Calculated properties

Task: estimate the rigid-ion Morse (force field) result for beta-tridymite silicon dioxide.
Answer: conventional cell volume 204.1 Å³, number of atoms in the cell 12 and volume per atom 17.01 Å³

Q: What does PET-MAD-S 1.6 (machine-learned potential) give for AgKTa2S6 (Cmmm)?
A: The conventional cell volume is 424.5 Å³ and the number of formula units Z is 2.